Calculations on Ag2Au (space group Cmcm) with HSE06 yield a unit cell volume of 212.2 Å³, a number of atoms in the cell of 12 and a volume per atom of 17.68 Å³.